Crystal, Space group, System, expt., Method, Remark, Result
orthorhombic Cu3Au2Al, Cmmm, -, -, r2SCAN meta-GGA, -, L* (CIELAB colour) 86; CIELAB red-green coordinate a* 9; colour coordinate b* 15; C* (CIELAB color) 17
monoclinic Fe3Ir8, C2/m, "(010) facet, terminated by Fe3Ir8 over Fe3Ir8", -, r2SCAN meta-GGA, -, electron work function 5.17 eV
SrNiSeO6, P312, -, -, DFT (PBEsol), doubtful, static dielectric constant ε0 11.2
AgAuS4, P2/c, -, -, r²SCAN shifted to the HSE06 gap, -, "theoretical E_onset − Eg 0.54 eV; E_onset (direct absorption, α = 10/μm) 1.67 eV; direct absorption coefficient at 589 nm 43 per μm; theoretical maximum power conversion efficiency of a 0.5 μm thick solar cell from direct absorption 17.5 %"
hexagonal barium disilicide, P6/mmm, -, -, r2SCAN meta-GGA, -, interband ε2 at 3 eV 10; interband ε2 at 5 eV 7.8
silicon, -, -, -, r2SCAN meta-GGA, -, Bader volume averaged over Si sites 20.2 Å³
orthorhombic Sc6Co2Ga, Immm, -, -, r2SCAN meta-GGA, -, partial DOS of Sc 3d states at EF per eV and Sc atom 0.82; partial DOS of Co 3d states at EF per eV and Co atom 0.48; partial DOS of Ga 4s states at EF per eV and Ga atom 0.017; partial DOS of Ga 4p states at EF per eV and Ga atom 0.19
Ti-terminated Ti2SnC (0001) with a Nb (110) overlayer, -, -, -, r²SCAN+rVV10, -, ideal work of separation 4.39 J/m^2; adhesion work (no more than twice the surface energy of the metal) 4.39 J/m^2; contact angle (CA) 40 deg; interfacial distance 2.46 Å
cubic HfNiPdSn, F-43m, -, -, r2SCAN meta-GGA, -, dip position in the reflection spectrum 490 nm; reflectance R(λ_dip) 40 %
SrCuVSe3, P21/m, -, -, r2SCAN meta-GGA, -, "per-atom electron population of the occupied Cu(3d) states 9.7; copper 3d band centre (filled states only, Fermi level at zero) -2.61 eV; per-atom electron population of the occupied V(3d) states 3.7; vanadium 3d band centre (filled states only, Fermi level at zero) -1.67 eV; per-atom electron population of the occupied Se(4p) states 5.0; selenium 4p band centre (filled states only, Fermi level at zero) -3.25 eV"
orthorhombic Hf3SiC, Cmcm, under biaxial strain of -1.6% in the (001) plane, -, r2SCAN meta-GGA, -, V/N 16.0 Å3/atom
LaNiCuGaSn, P4/nmm, -, -, r2SCAN meta-GGA, -, L* (CIELAB colour) 74; CIELAB red-green coordinate a* 2; colour coordinate b* 3; C* (CIELAB color) 4
Rh2ZnB2, I4/mmm, -, -, r2SCAN meta-GGA, -, V/N 10.9 Å3/atom
K3Sb, P63/mmc, -, "band gap = 1.1 eV (hexagonal, Na3As type, n-type)", r²SCAN50, -, theoretical minimum direct energy gap 2.636 eV
tetragonal MgCu4Zn2Ga, P4/mmm, -, -, r²SCAN+SOC, -, E_f -0.10 eV per atom
I4/mmm MoSi2 (001) grown on I-42m Cu2ZnSiTe4 (001), -, -, -, r²SCAN+rVV10, -, minimum distance across the interface d_min 2.24 Å; interface dipole potential step ΔV 0.413 eV
orthorhombic CaNiUS3, Cmcm, -, -, r2SCAN meta-GGA, -, Bader volume averaged over Ca sites 13.7 Å³; Bader volume averaged over Ni sites 12.9 Å³; Bader volume averaged over U sites 19.3 Å³; Bader volume averaged over S sites 25.2 Å³
FrAl(NH2)4, P4/n, -, -, r²SCAN+rVV10, -, me* 0.37 m0
monoclinic sodium dineptunate, P2_1/c, -, Na2Np2O7 (phase not stated): formation enthalpy = -2894 kJ/mol (298.15 K), r2SCAN meta-GGA, -, distance to the convex hull 0.0 meV atom⁻¹; cohesive energy 5.63 eV per atom; crystal density 6.63 g/cm^3; SOC-corrected formation energy -2.871 eV per atom
AlN (000-1)/ScP interface, -, -, -, r2SCAN meta-GGA, -, specific interface energy γi 2.02 J/m^2
tetragonal TiWCr2N2, P4mm, "O(N) (next to 1 Cr, 1 Ti and 4 W), 1-in-8 replacement", -, DFT (PBEsol), -, D(E) averaged from about 0.4 eV below to about 0.4 eV above EF 0.424 states/eV per atom
P-3m1 TiSe2(0001) on P63/mmc MoSe2(0001), -, -, -, r²SCAN+rVV10 with HSE06 band edges, this method failed a lab check: a barrier's change between two metals on one substrate, electron barrier height 1.18 eV; hole barrier height 0.22 eV
GdAuZn2Ga, I-4m2, -, -, HSE06 hybrid DFT, -, incompressibility 83 GPa
zircon-type lutetium orthovanadate, I4_1/amd, (100) facet, -, the study of adsorption in HSE06+D4 (starting from r²SCAN's structures), -, energy of adsorption of OH from the D4-corrected HSE06 hybrid functional 2.25 eV
triclinic Pr5Si2O8(SeO3)3F, P-1, S(F), -, r²SCAN with HSE06 band edges, further charges may be stable, PL band width W(300 K) for electron capture by the 0 state 0.70 eV
rhombohedral Ca2Pt3O8, R-3m, temp. 300 K, -, r2SCAN meta-GGA, -, percentage ratio of third-order to harmonic forces under classical thermal sampling 13; percentage contribution of four-phonon processes to the scattering of heat-carrying phonons 3; percentage of lattice thermal conductivity from wave-like tunnelling 1
cubic La12Ni6Ga, Im-3, -, -, r2SCAN meta-GGA, -, G 11.6 GPa; modulus of elasticity 31.7 GPa; Poisson's ratio (μ) 0.37; crystal density 6.62 g/cm^3; bulk modulus 39.6 GPa; universal elastic anisotropy (AU) 0.25
rhombohedral Mg4Au3Bi, R-3m, "neutral C(i), 32-atom simulation cell, with respect to the elemental phases", -, r2SCAN meta-GGA, -, defect formation enthalpy ΔHf 2.76 eV
Cu3(PO4)2, P21/c, -, -, r²SCAN+U, -, P–O nearest-neighbor distance 1.51 Å; Cu–O nearest-neighbor distance 1.90 Å
strontium vanadate chlorapatite (Sr5V3O12Cl), -, -, -, r2SCAN meta-GGA, -, Fröhlich polaron constant α of conduction electrons 13.8; average LO phonon energy 42 meV
monoclinic CsRbLi2HfSe4, P2, -, -, B3LYP+SOC, doubtful: it includes the strain energy of another functional's geometry, energy relative to the composition-weighted average of Cs2Li2HfSe4 and Rb2Li2HfSe4 in their C222 forms 0.784 meV atom⁻¹
triclinic Ga(SO4)F, P-1, temp. 600 K, -, r2SCAN meta-GGA, -, heat-carrier mean free path (median) 5.2 nm; v_median of heat-carrying phonons 3.1 km s⁻¹; median lifetime of heat-carrying phonons 1.8 ps